Simulation summary

Q: What does DFT (r2SCAN) give for V$_2$ZnC [P6$_3$/mmc]?
A: The orbital-resolved DOS at E$_F$ for V 3d (eV⁻¹ per V atom) is 0.75, the orbital-resolved DOS at E$_F$ for Zn 3d (eV⁻¹ per Zn atom) is 0.013 and the orbital-resolved DOS at E$_F$ for C 2p (eV⁻¹ per C atom) is 0.024.

Q: What does DFT (r2SCAN) give for non-crystalline Si$_{0.57}$Y$_{0.3}$Al$_{0.13}$O$_{1.298}$N$_{0.325}$ (remark: a learned potential made the glass)?
A: The zero-frequency dielectric constant is 9.79.

Task: estimate the DFT (r2SCAN) result for the (212) surface of ZrZn2Al [P4/mmm].
Answer: WF 4.05 eV

Task: estimate the r2SCAN+rVV10 result for strontium hafnate [Pnma].
Answer: cohesive energy (E$_c$) 7.15 eV atom⁻¹

Q: What does DFT (r2SCAN) give for CuAg$_8$ [C2/m]?
A: The ρλ along the worst axis is 9.47 ×10⁻¹⁶ Ω m².

Q: What does DFT (r2SCAN) give for Gd$_6$Co$_2$Al [Immm]?
A: The orbital-resolved DOS at E$_F$ for Gd 5d (eV⁻¹ per Gd atom) is 0.54, the orbital-resolved DOS at E$_F$ for Gd 4f (eV⁻¹ per Gd atom) is 0.020, the orbital-resolved DOS at E$_F$ for Co 3d (eV⁻¹ per Co atom) is 0.35 and the orbital-resolved DOS at E$_F$ for Al 3p (eV⁻¹ per Al atom) is 0.43.

Q: What does DFT (r2SCAN) give for LiCa2CoH6 [Fm-3m]?
A: The total magnetic moment per atom is 0.00 μ_B/atom.

Q: What does DFT (r2SCAN) give for Cu$_2$GaSe$_2$S [Cc]?
A: The stiffness coefficient c$_{11}$ is 121 GPa, the stiffness coefficient c$_{12}$ is 57.7 GPa, the stiffness coefficient c$_{13}$ is 51.9 GPa, the stiffness coefficient c$_{22}$ is 125 GPa, the stiffness coefficient c$_{23}$ is 48.4 GPa and the stiffness coefficient c$_{33}$ is 126 GPa.

Task: estimate the r2SCAN+rVV10 result for PtS$_2$O$_6$F$_2$ [P-3].
Answer: atomic volume 13.7 Å3/atom

Q: What does r2SCAN+U+rVV10 give for C20H28CoNa2O26 [P-1]?
A: The cobalt 3d occupation number per atom is 7.2, the mean energy of the filled cobalt 3d states measured from the valence band edge is -1.98 eV, the hydrogen 1s occupation number per atom is 0.4, the mean energy of the filled hydrogen 1s states measured from the valence band edge is -7.36 eV, the carbon 2p occupation number per atom is 2.3 and the mean energy of the filled carbon 2p states measured from the valence band edge is -5.55 eV.

Q: What does r2SCAN+rVV10 give for C$_{14}$H$_{12}$BClN$_2$O$_2$ [C2/m]?
A: The average QTAIM atomic volume of C is 10.5 Å3, the average QTAIM atomic volume of H is 5.8 Å3, the average QTAIM atomic volume of B is 2.2 Å3, the average QTAIM atomic volume of O is 19.0 Å3, the average QTAIM atomic volume of N is 14.3 Å3 and the average QTAIM atomic volume of Cl is 31.0 Å3.

Task: estimate the DFT (r2SCAN) result for copper dissolved at low concentration in ScHf$_4$N$_4$ [C2/m].
Answer: ΔH$_{sol}$(Cu) 2.17 eV, copper solution energy E$_{sol}$ at saturation 2.38 eV, ΔV per Cu atom -1.1 Å3 and ΔH$_{sol}$(saturation) − ΔH$_{sol}$(elemental reference) 0.21 eV

Q: What does r2SCAN+U shifted to the HSE06 gap give for MgZnNiTi$_3$O$_9$ [P3]?
A: The absorption threshold for vertical transitions at α = 1 μm⁻¹ is 4.61 eV, the calculated absorption onset relative to the band gap is 0.09 eV, the absorption threshold for vertical transitions at α = 10 μm⁻¹ is 4.85 eV, the coefficient of direct absorption for 589 nm light is 0.00 per μm and the photovoltaic efficiency limit of a 0.5 μm film from direct optical transitions is 0.0 %.

Q: What does r2SCAN+rVV10 give for Hg2Ga2IBr [Pmc21]?
A: The heat of formation is -0.21 eV atom⁻¹.

Q: What does DFT (r2SCAN) give for ordered Hf$_{0.75}$Zr$_{0.125}$Ti$_{0.125}$ [Amm2]?
A: The DOS(E$_F$) is 0.68 per eV per atom.

Task: estimate the PET-OMat-S (machine-learned potential) result for a neutral zinc vacancy (next to 2 Ga and 1 Zn) in Ba$_3$Zn$_4$Ga$_2$ [C2/m] (27-atom supercell, referenced to the pure elements).
Answer: energy of formation 0.72 eV

Task: estimate the r2SCAN+rVV10 result for RbCdRhCl6 [P312].
Answer: mean atoms-in-molecules (AIM) charge on Rb 0.89 e, mean atoms-in-molecules (AIM) charge on Cd 1.21 e, mean atoms-in-molecules (AIM) charge on Rh 1.04 e and mean atoms-in-molecules (AIM) charge on Cl -0.52 e

Q: What does r2SCAN with HSE06 band edges give for samarium replacing calcium in Ca$_4$SiN$_4$ [P2$_1$/c] (4e Wyckoff site, (x, y, z) = (0.05, 0.08, 0.38)) (remark: 4f levels left out)?
A: The (+/0) defect level above the top of the valence band is 2.43 eV and the donor ionization energy (+/0) is 0.03 eV.

Task: estimate the r2SCAN+rVV10 with HSE06 band edges result for antimony replacing germanium in cristobalite-like germanium diselenide [I-42d].
Answer: (+/0) defect level above the top of the valence band 1.04 eV, donor ionization energy (+/0) 1.33 eV, acceptor ionization energy (0/−) 1.10 eV and (0/−) defect level below the bottom of the conduction band 1.27 eV

Q: What does r2SCAN + SOC give for holes in Zr3Al4C6 [R-3m] (remark: The undoped crystal's own electrons and holes change the coefficient by 10 μV/K or more up to 10²¹ per cm³ at 300 K, up to 10²¹ at 600 K and up to 10²¹ at 900 K, and the second set's often at heavier doping and lower temperature too. Those values hang on the overlap, and on giving electrons and holes the same relaxation time. r2SCAN can close a real gap. HSE06 gives these bands no gap)?
A: The maximum S²σ/τ at 600 K is 0.62 ×10¹⁰ W/(m K² s) and the maximum S²σ/τ at 900 K is 0.67 ×10¹⁰ W/(m K² s).

Task: estimate the r2SCAN shifted to the HSE06 gap result for MgGa2GeO6 [C2/c].
Answer: refractive index at 589 nm for light polarized at 5° to a 1.77, b-axis refractive index at 589 nm 1.79 and principal refractive index at 589 nm (axis nearly normal to the ab plane) 1.82

Q: What does DFT (r2SCAN) give for lanthanum orthoantimonate [C2/c]?
A: The atomic volume is 14.0 Å3/atom.

Task: estimate the DFT (r2SCAN) result for scandium disilicide [I4$_1$/amd].
Answer: C$_{abs}$/V of a small sphere in water (400–700 nm) 14 μm²/μm³ and C$_{abs}$/V of a small sphere in water (700–1350 nm) 6.4 μm²/μm³

Task: estimate the r2SCAN shifted to the HSE06 gap + SOC result for Rb$_3$Au$_2$TlBi$_2$ [Pm].
Answer: calculated absorption onset relative to the band gap 0.81 eV, absorption threshold for vertical transitions at α = 10 μm⁻¹ 1.06 eV, coefficient of direct absorption for 589 nm light 37 per μm and photovoltaic efficiency limit of a 0.5 μm film from direct optical transitions 0.1 %

Task: estimate the DFT (r2SCAN) result for CaSn2O5 [Cmcm] (at 300 K).
Answer: a-axis lattice thermal conductivity of a single 100 nm grain 4.5 W/(m·K), κ$_L$ along b in a single 100 nm grain 2.8 W/(m·K) and intragrain lattice thermal conductivity along c for a grain size of 100 nm 3.6 W/(m·K)

Q: What does PET-OMat-S (machine-learned potential) give for SrCa$_2$Au [P4mm]?
A: The lowest ω$_{opt}$(Γ) (< 0 if imaginary) is 63.78 1/cm.

Task: estimate the hybrid DFT (HSE06) result for Ga2Al2PSb3 [C2].
Answer: calculated minimum direct energy gap 1.475 eV

Task: estimate the DFT (r2SCAN) result for ScZrCo [Cm].
Answer: DOS(E$_F$) 0.74 per eV per atom

Q: What does DFT (r2SCAN) give for Y$_3$CoC$_4$ [P-1]?
A: The unscreened Drude plasma frequency ħω_p is 2.89 eV, the minimum unscreened plasma energy over polarizations is 2.06 eV, the lowest volume plasmon energy E$_p$ is 14.16 eV, the negative of the ratio of the real to the imaginary part of the permittivity at 633 nm is 0.18, the α$_s$ (opaque sample) is 50 % and the visible transmittance T$_{vis}$ at a film thickness of 10 nm is 36 %.

Task: estimate the MS2 result for MgLaPd2Si [I-4m2].
Answer: heat of formation -0.64 eV atom⁻¹

Task: estimate the r2SCAN with HSE06 band edges result for an oxygen vacancy in double perovskite strontium aluminum niobate (at the chemical potential limit most favorable to the defect).
Answer: formation energy at the VBM for charge state +2 -5.23 eV, formation energy at the VBM for charge state 0 1.92 eV and formation energy at the VBM for charge state -1 6.09 eV

Q: What does DFT (r2SCAN) give for Ag5ZnSn [P4/mmm]?
A: The ρλ along the worst axis is 12.4 ×10⁻¹⁶ Ω m².